Simulation summary

PBEsol predicts that Al2Pd [Fm-3m] has a volume of the conventional unit cell (Z = 4) of 203.9 Å³ and a volume per atom of 16.99 Å³.
PET-MAD-S 1.6 (machine-learned potential) gives CoMnTi6 [Fmmm] a volume of the conventional unit cell (Z = 4) of 482.7 Å³ and a volume per atom of 15.08 Å³.
r2SCAN gives TiLaO2S [P4/mmm] a volume of the conventional unit cell (Z = 1) of 75.86 Å³ and a volume per atom of 15.17 Å³.
LDA gives HfZrRu2Sb2 [P-4m2] a volume of the conventional unit cell of 120.4 Å³ and a number of atoms in the cell of 6.